First-principles data

At the DFT (r2SCAN) level, ErIr3B2 in P6/mmm shows a superconducting energy gap in the absence of 4f moments of 1.1 meV, a relative spread of the superconducting gap, neglecting 4f magnetic moments of 93 %, a λ_L (no 4f moments) of 64 nm, a coherence length in the absence of 4f local moments of 51 nm, a renormalized Sommerfeld coefficient γ_0(1 + λ_ep) of 8.9 mJ/(K² mol of formula units) and a sum of the spin-up and spin-down DOS at the Fermi energy of 0.30 per eV per atom.